Calculated properties

GaN, biaxial ε_∥ = -3%, (0001) plane / PBEsol / bulk elastic modulus: 228 GPa; vs observed: unstrained GaN (wurtzite, P63mc): bulk modulus 210 GPa (300 K, adiabatic, from the measured elastic constants)
tetragonal GaInPSb in #99 / PBEsol / bulk elastic modulus: 50 GPa
NiAl3 in P-6m2 / PBEsol / bulk elastic modulus: 105 GPa
rock-salt BiY / PET-OMAD-S (machine-learned potential) / bulk elastic modulus: 58 GPa
cubic HgY in #221 / PBEsol / bulk elastic modulus: 74 GPa
cubic Ba in #229, at 1.5 GPa / LDA / bulk elastic modulus: 13 GPa; vs observed: Ba (Im-3m) at ambient pressure: bulk modulus 10.5 GPa (isothermal)
trigonal Ga3Ni4Co2Nb3 in #164 / PBE / bulk elastic modulus: 184 GPa
tetragonal Cu2SrSe2 in #139 / LDA / bulk elastic modulus: 76 GPa
pyrite-type PtSb2 in #205 / PBEsol / bulk elastic modulus: 121 GPa
trigonal NiLi2F6 in #149 / r2SCAN+U / bulk elastic modulus: 47 GPa
Na2UTiO6 in P21/c / r2SCAN / bulk elastic modulus: 114 GPa
monoclinic CaSnO4H2 in #14 / r2SCAN+rVV10 / bulk elastic modulus: 132 GPa
ScHfIr6 in P4/mmm / r2SCAN / bulk elastic modulus: 281 GPa
Y2Mg2Ru in I4/mmm / PBE / bulk elastic modulus: 52 GPa
BaCu2S2 in I4/mmm / PBEsol / bulk elastic modulus: 77 GPa
Sn3P4 in P63/m / PET-OMat-S (machine-learned potential) / bulk elastic modulus: 36 GPa